PBE predicts that KF2 in P4/mmm has a maximum local magnetic moment of 0.37 Bohr magnetons and a saturation magnetisation μ_0M_s of 0.00 T.

HSE06 predicts that Sc2Cl3 in C2/m has a calculated band-gap energy of 1.09 eV.

r2SCAN predicts that Ba2Ce2Mg2N5 in P-3m1 has a cell volume per atom of 16.9 A^3/atom.

PBEsol predicts that ordered Ge0.75Sn0.25 in P-4m2 has a G_Hill of 36.78 GPa, an E_Hill of 91.29 GPa, a c11 of 112.4 GPa, a c12 of 22.50 GPa, a c13 of 41.13 GPa and a c33 of 94.56 GPa.